Computed values

compound  case  functional  remark  std. dev. of the -3/-4 charge transition level (above VBM, over sites) [eV]
amorphous O-Ta (28.6 at.% Ta, balance O)  gallium replacing tantalum  HSE06  this method failed its lab check; a learned potential made the glass; the carrier often lies away from the defect; often metastable  0.49